| Crystal | Symmetry | Functional | E_ads(H2, molecular) (MLIP energies and geometries) [eV] |
|---|---|---|---|
| hexagonal Zr2Fe12P7(10-10) | P-6 | PET-MAD | -1.03 |